DFT results

triclinic CaBi2F12 (010) surface [P-1], terminated by 2 F, with Bi, 4 F and Ca beneath, from the bulk band edges; HSE06; surface EA: 7.8 eV